Crystal; Symmetry; Theory; r2SCAN Sommerfeld coefficient [mJ/(mol K²)]
ScZr₂N₃; P6₃mc; r2SCAN with the coupling to phonons; 2.30
Ba₄IrPt; R-3m; r2SCAN with the coupling to phonons; 9.05
sudburyite (palladium antimonide); P6₃/mmc; r2SCAN with the coupling to phonons; 3.06
Sc₂Hf₃N₄; P-3m1; r2SCAN with the coupling to phonons; 10.03